Simulation summary

cubic AgAsCl6Rb2 (Fm-3m, No. 225)
functional: r²SCAN+rVV10
unit-cell volume: 1075 Å³
number of atoms in the cell: 40
volume per atom: 26.87 Å³

α-nickel monosulfide
functional: SevenNet-0 (machine-learned potential)
unit-cell volume: 53.09 Å³
number of atoms in the cell: 4

rhombohedral Co7Mo3TiW2 (R3m, No. 160)
functional: r²SCAN
unit-cell volume (hexagonal axes): 499.9 Å³
number of formula units Z: 3
volume per atom: 12.82 Å³

orthorhombic NiO3V (Cmcm, No. 63)
functional: r²SCAN
unit-cell volume (Z = 4): 269.8 Å³
volume per atom: 13.49 Å³

Ru2Al2Co (R3m)
functional: GGA-PBEsol
unit-cell volume (hexagonal axes, 15 atoms): 199.3 Å³

rhombohedral HgLi4PbRh2 (R3m, No. 160)
functional: GGA-PBE
unit-cell volume (hexagonal axes): 388.3 Å³
number of formula units Z: 3

C7H4I2Se (P21/m)
functional: r²SCAN+D3(BJ)
unit-cell volume (28 atoms): 441.0 Å³

monoclinic NaRbSn2 (P21/c, No. 14)
functional: r²SCAN
unit-cell volume: 1308 Å³
number of formula units Z: 8
volume per atom: 40.86 Å³

SiGe (Imm2)
functional: r²SCAN
unit-cell volume: 181.4 Å³
number of atoms in the cell: 8
volume per atom: 22.67 Å³

trigonal BGaP2 (P-3m1, No. 164)
functional: r²SCAN+rVV10
unit-cell volume (8 atoms): 115.0 Å³

cubic Cl6Rb2Si (Fm-3m, No. 225)
functional: GGA-PBEsol
unit-cell volume: 942.1 Å³
number of atoms in the cell: 36

Zn2InAl3O8 (R-3m)
functional: PET-OMat-S (machine-learned potential)
unit-cell volume (hexagonal axes, 42 atoms): 445.6 Å³